Simulation summary

- orthorhombic Pb2SnS4 (space group Cmmm): r²SCAN+rVV10 convex hull distance ΔE_hull 73 meV/atom, E_coh 3.69 eV/atom, ρ 5.60 g/cc, formation energy with SOC -0.474 eV/atom
- Zr3Pt4Sb4 (space group I-42m), electrons: r²SCAN + SOC (remark: The undoped crystal's own electrons and holes change the coefficient by 10 μV/K or more up to 10¹⁸ per cm³ at 900 K, and the second set's often at heavier doping and lower temperature too. Those values hang on the gap, and on giving electrons and holes the same relaxation time. HSE06 gives these bands a gap of 1.31 eV) Seebeck coefficient (1e+18 cm⁻³ doping, 900 K) -642 μV/K, Seebeck coefficient (1e+19 cm⁻³ doping, 900 K) -514 μV/K, Seebeck coefficient (1e+20 cm⁻³ doping, 900 K) -324 μV/K, Seebeck coefficient (1e+21 cm⁻³ doping, 900 K) -159 μV/K
- tetragonal CrCoPt2 (space group P4/mmm): r2SCAN meta-GGA ρ 14.92 g/cc, formation energy with respect to competing phases 46 meV/atom, E_coh 5.17 eV/atom, DOS at EF 0.59 per eV per atom
- monoclinic zirconia, Ta atom occupying a Zr lattice site paired with the H interstitial (Ta_Zr–H_i): HSE06 hybrid DFT metastable (2+/1+) charge transition level above the VBM 4.36 eV, metastable (2+/1+) charge transition level below the CBM 0.85 eV, metastable (1+/0) charge transition level above the VBM 3.06 eV, metastable (1+/0) charge transition level below the CBM 2.15 eV
- monoclinic Tl3U2VS6 (space group C2/m): r2SCAN meta-GGA effective mass of holes in the b direction 0.49 m₀, hole effective mass mh* at 20° from the (100) normal 1.4 m₀, m* of holes at 20° from the c-axis 7.0 m₀
- cubic Ta3Al3C (space group Fd-3m): r2SCAN meta-GGA reflectivity for light of wavelength 450 nm 48 %, reflectivity for light of wavelength 550 nm 50 %, reflectivity for light of wavelength 633 nm 53 %, reflectivity for light of wavelength 650 nm 53 %
- orthorhombic Ti3Ir2PdGaAl2 (space group Amm2): SevenNet-l3i5 (machine-learned potential) VRH shear modulus G 38.92 GPa, aggregate Young's modulus Y (VRH) 107.7 GPa, Voigt-Reuss-Hill Poisson ratio ν_VRH 0.384, aggregate compressional wave velocity VP 4.758 km/s, aggregate shear-wave velocity VS 2.065 km/s, θD from elastic constants 279.6 K
- orthorhombic Zr6MoRh5 (space group Cmmm): r2SCAN meta-GGA volume-normalized absorption cross section of a small nanosphere in water (400–700 nm) 14 μm²/μm³, volume-normalized absorption cross section of a small nanosphere in water (700–1350 nm) 5.2 μm²/μm³
- AgSn2TeSe2 (space group Cmc21): r²SCAN+rVV10 Ag 4d contribution to N(EF) in states per eV per Ag atom 0.077, Sn 5s contribution to N(EF) in states per eV per Sn atom 0.24, Sn 5p contribution to N(EF) in states per eV per Sn atom 0.21, Te 5s contribution to N(EF) in states per eV per Te atom 0.017, Te 5p contribution to N(EF) in states per eV per Te atom 0.57, Se 4p contribution to N(EF) in states per eV per Se atom 0.39
- monoclinic MgIr (space group C2/m): r2SCAN meta-GGA ωp 4.04 eV, root mean square (RMS) electron velocity on the Fermi surface 5.83 ×10⁵ m/s, ρ0 × λ 19.1 ×10⁻¹⁶ Ω m², minimum plasma energy ħω_p 3.20 eV, ħω_p (max) 5.01 eV, product of bulk resistivity and mean free path (ρ0λ) along the optimal axis 13.8 ×10⁻¹⁶ Ω m²
- Sn4Cd3HgSe8 (space group R3m): r²SCAN+D3(BJ) CBM effective mass 0.66 m₀
- orthorhombic KLi2Ba3Cu2Po2Te6 (space group Cmm2): r2SCAN meta-GGA ρ 5.97 g/cc, formation energy with respect to competing phases 50 meV/atom, E_coh 3.37 eV/atom, DOS at EF 0.10 per eV per atom
- monoclinic C6H5Cu2N5 (space group P2_1/c), N vacancy (V_N), site 4e at 0.36 0.67 0.88: r²SCAN+rVV10 with HSE06 band edges (remark: further charges may be stable) (0/1-) charge transition level above the VBM 2.17 eV, (0/1-) charge transition level below the CBM 0.83 eV
- 2D heterostructure WSTe/WSeS: r²SCAN+rVV10 with HSE06 band edges conduction band discontinuity ΔEc (positive if higher in WSTe) 0.966 eV
- rhombohedral Ir2CuAl4 (space group R-3m), +0.75% shear strain between [1-100] and [11-20]: HISS density of electronic states g(E) within roughly 0.2 eV on either side of the Fermi level 0.150 states/eV per atom, total energy per atom referenced to zero strain 0.257 meV/atom, shear stress τ 0.743 GPa
- germanium-I, Fe interstitial (Fe_i): r²SCAN with HSE06 band edges (remark: further charges may be stable) unpaired electron count at charge +1 3, unpaired electron count at charge 0 2